{"formula": "Zn₂Sn₃Ta₂O₁₃", "sg": "P1̄", "case": "(103) face", "xc": "r2SCAN", "E_surf [J/m^2]": 1.04}
{"formula": "LiMg2Sc2AsS4", "sg": "C2/m", "case": "(101) surface", "xc": "r2SCAN+rVV10", "E_surf [J/m^2]": 0.67}
{"formula": "Tl₃AgTe₂", "sg": "P2₁/c", "case": "(110) face", "xc": "r2SCAN+rVV10", "E_surf [J/m^2]": 0.31}
{"formula": "ScSbTe", "sg": "Pnma", "case": "(010) face, thickness t = 4.0 Å", "xc": "optB88-vdW", "remark": "doubtful: it includes the strain energy of another functional's geometry", "E_surf [J/m^2]": 0.64}
{"formula": "TbNi4Au", "sg": "F-43m", "case": "(100) surface, ending in half a plane of Au over 2 Ni", "xc": "r2SCAN", "E_surf [J/m^2]": 1.94}
{"formula": "CrRhPt₂", "sg": "P4/mmm", "case": "(101) face", "xc": "r2SCAN", "E_surf [J/m^2]": 2.38}
{"formula": "K₃BSe₃", "sg": "P2₁/m", "case": "(100) face", "xc": "r2SCAN+rVV10", "E_surf [J/m^2]": 0.28}
{"formula": "Y3BiO6", "sg": "R-3", "case": "(3-1-21) surface", "xc": "r2SCAN", "E_surf [J/m^2]": 1.05}
{"formula": "K₂S₃", "sg": "Cmc2₁", "case": "(010) face, outermost layer S, subsurface 2 S", "xc": "r2SCAN+rVV10", "E_surf [J/m^2]": 0.41}
{"formula": "Ca₃YZn₄", "sg": "Amm2", "case": "(211) face", "xc": "r2SCAN", "E_surf [J/m^2]": 0.78}
{"formula": "CaFe2O4-type BaDy₂S₄", "case": "(100) face, outermost layer Ba, subsurface S", "xc": "r2SCAN+rVV10", "E_surf [J/m^2]": 0.83}
{"formula": "LuSc₂WRu₄", "sg": "R3̄m", "case": "(011̄2) face", "xc": "r2SCAN", "E_surf [J/m^2]": 2.35}